Simulation summary

r²SCAN+rVV10 predicts that Ca3YLu2Rh6 [Cmmm] has a cell volume V of 457.6 Å³ and a number of formula units Z of 2.